DFT results

revTPSS predicts that NaCl-type CsF has a unit cell volume of 224.0 Å³, a number of formula units Z of 4 and a volume per atom of 27.99 Å³.
PET-OMAD-S (machine-learned potential) gives fluorite-type LaH2 (Fm-3m) a unit cell volume (12 atoms) of 174.9 Å³.
r2SCAN meta-GGA gives PuTlLi2O6 (R3, No. 146) a unit cell volume (hexagonal axes, Z = 3) of 359.4 Å³.
r2SCAN+U predicts that Co2Mg3O6 (C2/m, No. 12) has a unit cell volume (22 atoms) of 201.3 Å³ and a volume per atom of 9.150 Å³.
rev-vdW-DF2 gives β-V2O5 a unit cell volume (Z = 2) of 161.2 Å³.
r2SCAN meta-GGA gives CuNaRb2F6 (Fm-3m, No. 225) a unit cell volume (Z = 4) of 583.2 Å³.
r2SCAN meta-GGA gives Bi2SnHg (I-42d, No. 122) a unit cell volume (Z = 4) of 616.7 Å³.
GFN1-xTB (tight binding) predicts that ZnPb3Se2Te2 (R3m, No. 160) has a unit cell volume (hexagonal axes) of 648.3 Å³ and a number of formula units Z of 3.
PET-OMat-S (machine-learned potential) predicts that β′-RuTa has a unit cell volume (Z = 1) of 31.99 Å³ and a volume per atom of 15.99 Å³.
r2SCAN meta-GGA predicts that In4NPAs2 (R3m, No. 160) has a unit cell volume (hexagonal axes) of 584.9 Å³ and a number of formula units Z of 3.
r2SCAN meta-GGA gives CuLaSrO4 (Cmcm, No. 63) a unit cell volume (28 atoms) of 367.5 Å³ and a volume per atom of 13.13 Å³.
r2SCAN meta-GGA predicts that NaMg3C4O12 (R32, No. 155) has a unit cell volume (hexagonal axes, 60 atoms) of 613.2 Å³.
r2SCAN meta-GGA gives Au2PtO5 (P2_1/m, No. 11) a unit cell volume (32 atoms) of 432.3 Å³.
r2SCAN meta-GGA gives ZrSnO3 (R-3) a unit cell volume (hexagonal axes) of 546.9 Å³, a number of atoms in the cell of 30 and a volume per atom of 18.23 Å³.
r2SCAN meta-GGA predicts that Re10OsC3N2 (P3m1) has a unit cell volume of 186.2 Å³, a number of atoms in the cell of 16 and a volume per atom of 11.64 Å³.
r2SCAN+rVV10 predicts that WTiS2Te2 (P-6m2, No. 187) has a unit cell volume (6 atoms) of 133.5 Å³.
DFT (PBEsol) predicts that InNaSe2 (R3m, No. 160) has a unit cell volume (hexagonal axes) of 290.0 Å³ and a number of formula units Z of 3.
rev-vdW-DF2 predicts that ZrS2 (R-3m, No. 166) has a unit cell volume (hexagonal axes, Z = 3) of 207.2 Å³.
DFT (PBEsol) predicts that BiPtBa (P-6m2, No. 187) has a unit cell volume (3 atoms) of 90.60 Å³ and a volume per atom of 30.20 Å³.
DFT (PBEsol) gives Sn2Ge3STe4 (C2/m, No. 12) a unit cell volume of 526.7 Å³ and a number of atoms in the cell of 20.
r2SCAN+D3(BJ) predicts that CISb (Pmmn, No. 59) has a unit cell volume (Z = 2) of 227.4 Å³.
HSE06 hybrid DFT gives TlErS2 (R-3m, No. 166) a unit cell volume (hexagonal axes) of 311.4 Å³ and a number of formula units Z of 3.
TPSS predicts that CuPt-ordered GaInP2 (R3m, No. 160) has a unit cell volume (hexagonal axes) of 281.0 Å³ and a number of atoms in the cell of 12.
DFT-LDA predicts that Al5TaTi2 (Pmmm, No. 47) has a unit cell volume of 122.6 Å³ and a number of formula units Z of 1.
r2SCAN meta-GGA gives SnMgO3 (R3c, No. 161) a unit cell volume (hexagonal axes, Z = 6) of 333.6 Å³.
MACE-MPA-0 (machine-learned potential) predicts that aragonite-type SrCO3 has a unit cell volume of 269.4 Å³, a number of formula units Z of 4 and a volume per atom of 13.47 Å³.
DFT (PBEsol) gives PbSnSi (C2/m, No. 12) a unit cell volume of 326.7 Å³ and a number of formula units Z of 4.
Stillinger-Weber (force field) gives Cd2Zn3S2Te3 (R3m) a unit cell volume (hexagonal axes, 30 atoms) of 802.3 Å³ and a volume per atom of 26.74 Å³.
r2SCAN meta-GGA predicts that Hg3AgNb6 (Amm2, No. 38) has a unit cell volume of 375.7 Å³ and a number of formula units Z of 2.
r2SCAN+D3(BJ) gives Zr2Hf2C (P-3m1, No. 164) a unit cell volume (Z = 1) of 94.52 Å³.
DFT-LDA predicts that Ti2AlAgO6 (P4/mmm, No. 123) has a unit cell volume of 106.5 Å³ and a number of atoms in the cell of 10.
DFT (PBEsol) gives Y2SnN2 (I4/mmm) a unit cell volume (10 atoms) of 168.3 Å³ and a volume per atom of 16.83 Å³.